First-principles data

C12H20F2GeN2O2 (space group C2/c, No. 15) was studied in r2SCAN+rVV10, where its ΔHf equals -0.40 eV/atom.

P63/mmc Tb(0001) on P42/mnm SnO2(100) was studied in r2SCAN+rVV10, where its closest atomic contact across the interface equals 2.14 Å and its interface dipole barrier equals -2.37 eV.

Within r2SCAN, SnSrLi2S4 (space group I-42m, No. 121) is found to have an average LO phonon energy of 35 meV.

Within r2SCAN+rVV10, amorphous 42HfO2–58TeO2 (mol%) (remark: a learned potential made the glass; this method failed its lab check; its conductivities tend to be low) is found to have a harmonic (Allen-Feldman) thermal conductivity at 100 K of 0.293 W/(m·K), a harmonic (Allen-Feldman) thermal conductivity at 150 K of 0.385 W/(m·K), a harmonic (Allen-Feldman) thermal conductivity at 200 K of 0.453 W/(m·K), a harmonic (Allen-Feldman) thermal conductivity at 250 K of 0.503 W/(m·K), a harmonic (Allen-Feldman) thermal conductivity at 400 K of 0.586 W/(m·K) and a harmonic (Allen-Feldman) thermal conductivity at 500 K of 0.613 W/(m·K).

Sn4PtPd3Sr2 (space group P-4m2, No. 115) was studied in r2SCAN, where its absorption cross section per unit volume of a small sphere in water from 400 to 700 nm equals 36 μm²/μm³ and its absorption cross section per unit volume of a small sphere in water from 700 to 1350 nm equals 4.2 μm²/μm³.

AlInZnS4 (space group I-4, No. 82) was studied in r2SCAN, where its wavenumber of the most intense Raman band equals 212 cm⁻¹, its Raman peak area percent (strongest line) equals 44, its absolute Raman scattering efficiency of the strongest line equals 880 ×10⁻⁹ per cm per sr, its total Raman efficiency S_tot equals 2000 ×10⁻⁹ per cm per sr and its average electronic permittivity εel equals 5.12.

Rb5CsBr6 (space group C2/m, No. 12) was studied in r2SCAN+rVV10, where its energy offset between the first and second valence bands equals 0.00 eV.

Within r2SCAN+rVV10, Cs2BiInCl6 (space group P21/c) is found to have a VBM-referenced center of mass of the occupied In 5s partial DOS of -2.83 eV, an indium 5p occupation number per atom of 0.9, a chlorine 3p occupation number per atom of 5.6 and a VBM-referenced center of mass of the occupied Cl 3p partial DOS of -3.59 eV.

MoCoB (space group Pnma) was studied in r2SCAN, where its magnetization M equals 0.00 Bohr magnetons per atom.

Sc2O2S (space group Fddd, No. 70) was studied in r2SCAN, where its formation energy relative to the convex hull equals 79 meV per atom, its crystal binding energy relative to isolated atoms equals 6.60 eV/atom and its ρ equals 3.69 g cm⁻³.

Ag3Ga2AlSe6 (space group I-4) was studied in r2SCAN, where its ΔHf equals -0.61 eV/atom.

H-terminated diamond(001) contacted by YGa6 was studied in r2SCAN with HSE06 band edges (remark: this method failed its lab check), where its barrier height ΦBn equals 4.91 eV and its barrier height ΦBp equals 0.38 eV.

Ba3B2O6 (space group C2/m, No. 12) was studied in r2SCAN, where its ratio of bulk modulus to shear modulus equals 2.24, its longitudinal sound velocity equals 4.39 km s⁻¹, its transverse sound velocity equals 2.32 km s⁻¹, its mean acoustic wave velocity equals 2.59 km s⁻¹, its Debye temp. equals 308 K and its minimum lattice contribution to the thermal conductivity equals 0.80 W/(m·K).

Within LDA, Ga5AlP2As4 (space group R3) is found to have an electron effective mass of 0.11 mₑ.

Within r2SCAN, TiRh4Zn2Si (space group P4/mmm) is found to have an absorption cross section per unit volume of a small sphere in water from 400 to 700 nm of 9.2 μm²/μm³ and an absorption cross section per unit volume of a small sphere in water from 700 to 1350 nm of 4.5 μm²/μm³.

Within r2SCAN, IrRh5Fe2 (space group I4/mmm, No. 139) is found to have a N_3d(EF) of Fe in states/(eV·Fe atom) of 0.56, a N_4d(EF) of Rh in states/(eV·Rh atom) of 0.82 and a N_5d(EF) of Ir in states/(eV·Ir atom) of 0.93.

Within r2SCAN, Ti3ZrN4 (space group Pm-3m, No. 221) is found to have a λ at the reflectance dip of 430 nm and a reflectance at the dip of 10 %.

Within r2SCAN, GaNbTaC (space group P6_3mc, No. 186) is found to have a DOS at EF with SOC of 0.41 per eV per atom.

Within r2SCAN, GaAgCaF6 (space group P-31c, No. 163) is found to have an electron density-of-states effective mass of 0.55 mₑ, an effective density of states for electrons at room temperature of 1e+19 cm⁻³, an energy difference between the first and second conduction bands of 1.57 eV, a mh* of 7.9 mₑ, a density-of-states mass md* for holes of 21 mₑ and a valence-band effective DOS at room temperature of 2.5e+21 cm⁻³.

Within r2SCANh, CaGe4O9 (space group C2, No. 5) is found to have a calculated min. direct gap of 5.03 eV, a ρ of 4.68 g cm⁻³ and a formation energy ΔEcp relative to the most competing phases of 26 meV per atom. As measured, CaGe4O9 (hexagonal) has a density of 4.61 g/cm³.

TlLi2NaI4 (space group I-42m, No. 121) was studied in r2SCAN+rVV10, where its electron effective mass equals 0.90 mₑ.

Sn2Pd3Ni (space group Ibam, No. 72) was studied in r2SCAN, where its DOS at EF with SOC equals 0.21 per eV per atom.

Mn2BaPN (space group Cmcm, No. 63) was studied in r2SCAN, where its valence-band separation Ev1 − Ev2 within the VBM spin channel equals 0.00 eV.

A (0001) slab of SnAg3Te3 (space group R-3, No. 148) was studied in r2SCAN, where its surface energy per unit area equals 0.25 J m-2.